First-principles data

[r2SCAN+U] ludwigite-type Ni2AlO2(BO3): m_e* (DOS) = 11 mₑ, effective conduction band density of states (300 K) = 9.6e+20 cm^-3, energy of the next same-spin conduction band above the lowest conduction band = 0.19 eV, hole mass = 3.3 mₑ, density of states effective mass of holes = 8.7 mₑ, effective density of states in the valence band at room temperature = 6.4e+20 cm^-3